Simulation summary

- strontium phosphide [#164]: r2SCANh cell volume V (Z = 1) 157.9 Å³, volume per atom 31.58 Å³
- GaAlBSb3 [#44]: r2SCAN unit cell volume (Z = 2) 303.2 Å³
- BaBeSn3 [#221]: r2SCAN conventional cell volume 136.8 Å³, number of formula units Z 1
- Mg2Be2TeSe3 [#160]: PET-OMat-S (machine-learned potential) cell volume V (hexagonal axes) 564.4 Å³, number of formula units Z 3, volume per atom 23.52 Å³
- Cd2Sn2SbP3 [C2]: r2SCAN+rVV10 conventional cell volume 436.2 Å³, number of atoms in the cell 16
- Mn2PdCo [#47]: LDA (remark: not the ground state) cell volume V (4 atoms) 46.59 Å³
- MgCuPd2 [#123]: r2SCAN volume of the conventional unit cell 56.89 Å³, number of atoms in the cell 4, volume per atom 14.22 Å³
- TiGa [Pnma]: r2SCAN conventional cell volume (8 atoms) 125.3 Å³, volume per atom 15.66 Å³